* CuGaSeS(010) surface (space group Cc), Cu termination above GaSeS: DFT-r2SCAN surface energy 0.49 J/m2
* PbZrO3 (space group Amm2), O 1s core-level photoemission, reference: IrO2, in space group 136: DFT-r2SCAN binding energy from the valence band top 527.82 eV, binding energy shift -2.18 eV, initial state part of the shift -3.28 eV, screening part of the shift 1.10 eV
* NbCoZn (space group P-62m): DFT-r2SCAN site moments (Nb) -0.06 μB
* LaAg3Ga2 (space group Cmmm): DFT-r2SCAN permittivity at 633 nm (ε1) -6.5, permittivity at 633 nm (ε2) 18